Simulation summary

Calculations on the iridium palladium silicide Ir<sub>2</sub>PdSi<sub>2</sub> [P4/mbm, No. 127] with r²SCAN yield a unit-cell volume (10 atoms) of 137.4 Å³ and a volume per atom of 13.74 Å³.

Calculations on CaPdAuZn intermetallic [R3m, No. 160] with WC yield a unit-cell volume (hexagonal axes) of 240.9 Å³ and a number of atoms in the cell of 12.

With r2SCAN+rVV10, we obtain for MoSn<sub>2</sub>S<sub>3</sub>Se<sub>3</sub> [Cm, No. 8] a unit-cell volume (18 atoms) of 426.9 Å³.

With r²SCAN, we obtain for KBaPrWO<sub>6</sub> [F-43m, No. 216] a unit-cell volume of 626.0 Å³, a number of formula units Z of 4 and a volume per atom of 15.65 Å³.

With HSE06, we obtain for Sr16Al8Ta3Nb5O48 [R-3m] a unit-cell volume (hexagonal axes) of 2818 Å³, a number of formula units Z of 3 and a volume per atom of 11.74 Å³.

Calculations on the yttrium bismuth selenide Y<sub>5</sub>BiSe<sub>4</sub> [C2/m, No. 12] with r2SCAN+rVV10 yield a unit-cell volume of 501.2 Å³ and a number of atoms in the cell of 20.

Calculations on the magnesium yttrium germanide MgYGe [I4/mmm, No. 139] with AM05 yield a unit-cell volume (Z = 4) of 262.7 Å³.

Calculations on the barium mercury gallium oxide Ba<sub>2</sub>HgGa<sub>2</sub>O<sub>6</sub> [R-3m, No. 166] with PBEsol yield a unit-cell volume (hexagonal axes, Z = 3) of 559.9 Å³ and a volume per atom of 16.97 Å³.

Calculations on the yttrium indium telluride Y<sub>3</sub>In<sub>2</sub>Te<sub>6</sub> [R-3m, No. 166] with vdW-DF-cx yield a unit-cell volume (hexagonal axes, Z = 3) of 1076 Å³ and a volume per atom of 32.61 Å³.

With r²SCAN, we obtain for CsSc10Te12 [P-3] a unit-cell volume of 1966 Å³, a number of formula units Z of 3 and a volume per atom of 28.49 Å³.

With SevenNet-0 (machine-learned potential), we obtain for alpha-Ta2C [P-3m1] a unit-cell volume (Z = 1) of 42.08 Å³.

With revPBE+D3(BJ), we obtain for InGaAsSb [Pmm2, No. 25] a unit-cell volume (4 atoms) of 113.6 Å³.

Calculations on ErSH [P-6m2, No. 187] with r²SCAN yield a unit-cell volume (Z = 1) of 43.83 Å³.

Calculations on Zr<sub>3</sub>Si<sub>3</sub>N<sub>8</sub> [R3, No. 146] with PET-OMAD-S (machine-learned potential) yield a unit-cell volume (hexagonal axes, Z = 3) of 490.3 Å³.

With HSE06, we obtain for Sr2CaPbSe4 [P2/m] a unit-cell volume of 235.5 Å³ and a number of atoms in the cell of 8.

With HSE06, we obtain for the tungsten molybdenum carbide W<sub>4</sub>MoC<sub>4</sub> [I4/m, No. 87] a unit-cell volume (18 atoms) of 195.5 Å³.